First-principles data

PbZn₂As₂ (P3̄m1) was studied in r2SCAN meta-GGA, where its interband transition threshold equals 0.62 eV, its solar absorptance at zero transmittance equals 46 %, its T_lum (film thickness 10 nm) equals 11 %, its spectral width of the indefinite-permittivity range equals 0.00 eV and its mean imaginary part of the interband dielectric function from 800 to 2500 nm equals 4.6.